Calculated properties

Task: estimate the r²SCAN result for BaZnGe in P63/mmc.
Answer: bare Drude plasma energy 1.87 eV, lowest principal unscreened plasma frequency 1.14 eV, ħω of the lowest plasmon 10.65 eV, total solar absorptance of an opaque surface 57 %, VLT (10 nm film) 40 % and hyperbolic bandwidth 0.00 eV

Q: What does mBJ give for Mg3ZnSe4 in P-43m?
A: The harmonic mean of the directional hole effective masses is 0.634 m_e and the median optical excitation energy is 7.123 eV.